Computed values

Calculations on AgIn₂SbTe₂ (I4̄m2) with r2SCAN+rVV10 yield an average vibrational frequency of the silver atoms of 79 cm^-1, an average vibrational frequency of the indium atoms of 113 cm^-1, an average vibrational frequency of the antimony atoms of 123 cm^-1 and an average vibrational frequency of the tellurium atoms of 106 cm^-1. Calculations on Zr₃Ti₂Pt₃ (P6₃/mcm) with r2SCAN yield a Zr 4d projected DOS at the Fermi level (states/eV per Zr atom) of 0.70, a Ti 3d projected DOS at the Fermi level (states/eV per Ti atom) of 0.80 and a Pt 5d projected DOS at the Fermi level (states/eV per Pt atom) of 0.15. Calculations on Zr2Ni2Cu2InAl (P-4m2) with r2SCAN yield a ⟨q_Bader⟩(Zr) of 1.49 e, a ⟨q_Bader⟩(Ni) of -1.17 e, a ⟨q_Bader⟩(Cu) of -0.82 e, a ⟨q_Bader⟩(In) of -0.11 e and a ⟨q_Bader⟩(Al) of 1.12 e. Calculations on a neutral Si interstitial (Siᵢ) in NaY₃SiS₇ (P6₃) (24-atom cell, from the pure elements) with LDA (remark: doubtful: it includes the strain energy of another functional's geometry) yield a formation enthalpy of 2.80 eV. Calculations on La₂Pt₄AuGe₃ (P4̄m2) with r2SCAN yield a density of states at the Fermi level with spin-orbit coupling of 0.47 per eV per atom. Calculations on ZrMn₄Al₈(110) surface (I4/mmm) (terminated by a half layer of Mn over 2 Al) with r2SCAN yield a Mn surface-atom displacement along the outward normal, referenced to the slab center of 0.05 Å. Calculations on Y2IrInC (P4/mmm) with r2SCAN yield an Y 4d projected DOS at the Fermi level (states/eV per Y atom) of 0.41, an Ir 5d projected DOS at the Fermi level (states/eV per Ir atom) of 0.52, an In 5s projected DOS at the Fermi level (states/eV per In atom) of 0.088, an In 5p projected DOS at the Fermi level (states/eV per In atom) of 0.43 and a C 2p projected DOS at the Fermi level (states/eV per C atom) of 0.23. Calculations on Zr₄NbC₅ (I4/m) with PBEsol yield an E_form of -0.89 eV atom⁻¹. With r2SCAN+U, we obtain for ZnMnSnF₆ (P3̄1c) a Nv at 300 K of 5.3e+19 cm^-3, a separation of the two highest valence bands in the VBM spin channel of 0.29 eV and an E_VBM − E_VBM(opposite spin) of 0.59 eV. Calculations on LaIrZn₃ (Cmcm) with r2SCAN yield a CIE 1976 lightness of 80, a CIE a* of 6, a CIELAB b* (+ yellow, − blue) of 5 and a C* value in CIELAB color space of 8. Calculations on InTe₃ (Cmcm) with r2SCAN+rVV10 yield an electronic DOS at the Fermi energy of 0.35 per eV per atom. With r2SCAN+rVV10, we obtain for the Ima2 Ba₂In₂O₅(100)/Fm3̄m MgO(100) interface a shortest interatomic distance across the interface of 1.97 Å. Calculations on the Pnma Cr₃C₂(100)/P6₃/mmc CuScO₂(112̄0) interface with r2SCAN+rVV10 yield a shortest interatomic distance across the interface of 1.89 Å and an interface dipole potential of 1.58 eV. With r2SCAN, we obtain for Ca4Cu2Ag5 (P2/m) a 11 component of the elastic stiffness tensor in Voigt notation of 78.6 GPa, a 12 component of the elastic stiffness tensor in Voigt notation of 39.5 GPa, a 13 component of the elastic stiffness tensor in Voigt notation of 37.1 GPa, a 22 component of the elastic stiffness tensor in Voigt notation of 62.2 GPa, a 23 component of the elastic stiffness tensor in Voigt notation of 38.6 GPa and a 33 component of the elastic stiffness tensor in Voigt notation of 88.3 GPa. Calculations on TlC3H2Se (P-1) with r2SCAN with spin–orbit coupling yield an undoped Seebeck coefficient at 900 K of -90 uV/K. With r2SCAN+U, we obtain for K₂Mn(OH)₆ (R3̄) a separation of the two highest valence bands in the VBM spin channel of 0.00 eV. With PBEsol+DMFT, we obtain for Rh-site Pt (Pt_Rh) in CrRh₃ (Pm3̄m) (16.7% Pt) a largest screened d-shell local moment in the paramagnetic phase of 2.183 μ_B and a largest unscreened (instantaneous) d-shell local moment of 2.922 μ_B. Calculations on Sc2HfIr5B2 (P4/mbm) with r2SCAN yield a reflectance at a wavelength of 450 nm of 47 %, a reflectance at a wavelength of 550 nm of 47 %, a reflectance at a wavelength of 633 nm of 50 % and a reflectance at a wavelength of 650 nm of 50 %. Calculations on NbNiSi (Pnma) with vdW-DF-cx (remark: doubtful: it includes the strain energy of another functional's geometry) yield an E_form of -0.75 eV atom⁻¹. With r2SCAN, we obtain for Zr₂Nb₂Pt (I4/mmm) a C_abs/V of a small sphere in water (400–700 nm) of 13 μm²/μm³ and a C_abs/V of a small sphere in water (700–1350 nm) of 3.8 μm²/μm³. With r2SCAN, we obtain for HfMoMn (Imma) a normalized volume derivative of the magnetic moment, (V/M)(dM/dV) of 1.94 and a K of 162 GPa. Calculations on BaCa₂MgNi (P4/mmm) with r2SCAN yield a μ_0M_s of 0.053 T and a spin polarization ratio at the Fermi level of 26 %. With r2SCAN, we obtain for LiRhS₂ (P3̄m1) an energy separation ΔE to the next valence band of 0.52 eV. With r2SCAN with spin–orbit coupling, we obtain for mobile electrons in Bi₃O₄F (P2/c) a peak thermoelectric power factor per relaxation time at 300 K for a thermopower magnitude of 100 μV/K or more of 3.2 ×10¹⁰ W/(m K² s) and a peak thermoelectric power factor per relaxation time at 600 K for a thermopower magnitude of 100 μV/K or more of 15 ×10¹⁰ W/(m K² s).